{"formula": "CoNi3Si8", "sg": "No. 12", "xc": "DFT (PBEsol)", "phonon contribution to the resistivity at T = 300 K along the best-conducting axis [μΩ cm]": 10.31, "ratio of the largest to the smallest principal resistivity": 1.12, "Ziman resistivity ρe-ph at T = 77 K [μΩ cm]": 1.26, "relative temperature coefficient of the electron-phonon resistivity, d(ln ρ)/dT, at 300 K [% per K]": 0.400, "electron momentum relaxation time at 300 K (Drude model) [fs]": 22.0, "plasma frequency (PBEsol) [eV]": 4.54}
{"formula": "ScZrN2", "sg": "R-3m", "xc": "DFT (PBEsol)", "phonon contribution to the resistivity at T = 300 K along the best-conducting axis [μΩ cm]": 11.26, "ratio of the largest to the smallest principal resistivity": 1.05, "Ziman resistivity ρe-ph at T = 77 K [μΩ cm]": 0.56, "relative temperature coefficient of the electron-phonon resistivity, d(ln ρ)/dT, at 300 K [% per K]": 0.486, "electron momentum relaxation time at 300 K (Drude model) [fs]": 9.8, "plasma frequency (PBEsol) [eV]": 6.59}